DFT results

formula & space group & system & functional & result \\
\hline
SrRu$_{2}$O$_{6}$ (0001) & #193 & outermost layer half a layer of Sr, subsurface 3 O & r2SCAN & atom-projected moment m of the Ru atoms closest to the surface 1.34 μ_B \\
La$_{3}$Au$_{5}$Zn$_{6}$ & #71 & - & r2SCAN & unscreened free-electron (Drude) plasma energy 3.86 eV; lowest bare plasma energy over all polarisations 3.22 eV; position of the lowest plasmon resonance 11.97 eV; plasmonic quality factor −ε$_{1}$/ε$_{2}$ at 633 nm 0.51; solar absorptance α$_{s}$ (opaque) 34 %; T$_{vis}$ of a 10 nm film 28 % \\
BaNi$_{2}$P$_{4}$ & #71 & - & HSE06 + SOC & Seebeck coefficient S (undoped, DOS scattering, 300 K) -3 μV K⁻¹; Seebeck coefficient S (undoped, DOS scattering, 600 K) -4 μV K⁻¹; Seebeck coefficient S (undoped, DOS scattering, 900 K) -5 μV K⁻¹ \\
hübnerite (MnWO4) & - & (011)-oriented surface, terminated by O over Mn & r2SCAN+U & direction-averaged surface stress (tensile positive) 0.9 N/m \\
Co (0001)/monolayer Sb$_{2}$Te$_{3}$ & - & - & r2SCAN+rVV10 & ideal work of separation (unrelaxed) 1.39 J m⁻²; interlayer spacing at the contact 2.26 Å; contact work function 5.09 eV; shift of the vacuum level caused by the 2D overlayer -0.800 eV \\
TiRu$_{3}$RhAl$_{3}$ & #38 & - & rSCAN & N(E) within ~0.2 eV of E$_{F}$ 0.441 states/eV per atom \\
InGa$_{4}$Al$_{2}$P$_{7}$ & #160 & - & optPBE-vdW & calculated bandgap energy 1.34 eV \\
MgLu$_{3}$Rh$_{3}$Zn$_{2}$ & #38 & fixed MgY$_{3}$Rh$_{3}$Zn$_{2}$ cell & PBEsol & calculated bandgap energy 0.00 eV \\
CuInSn & #186 & - & mBEEF & calculated bandgap energy 0.00 eV \\
Ba$_{0.5}$Ca$_{0.5}$Sn$_{0.25}$Ti$_{0.75}$O$_{3}$/BaTiO$_{3}$ (substrate: BaTiO$_{3}$(001)) & - & - & a dielectric-dependent hybrid + SOC & VBO (Ba$_{0.5}$Ca$_{0.5}$Sn$_{0.25}$Ti$_{0.75}$O$_{3}$ − BaTiO$_{3}$) -0.371 eV; calculated energy gap of Ba$_{0.5}$Ca$_{0.5}$Sn$_{0.25}$Ti$_{0.75}$O$_{3}$ 3.654 eV; calculated energy gap of BaTiO$_{3}$ 3.187 eV \\
Ta$_{9}$VO$_{25}$ & #82 & - & r2SCAN & mean Bader charge on tantalum atoms 3.06 e; mean Bader charge on vanadium atoms 2.32 e; mean Bader charge on oxygen atoms -1.20 e \\
CuMg$_{2}$Ta$_{2}$O$_{8}$ & #15 & - & r2SCAN+U & calculated bandgap energy 2.12 eV \\